Computed values

Crystal  Theory  Shortest interatomic distance across the interface [Å]  Interface dipole potential [eV]
fcc Co(111) deposited on CaTe(100)  r2SCAN+rVV10  2.67  1.74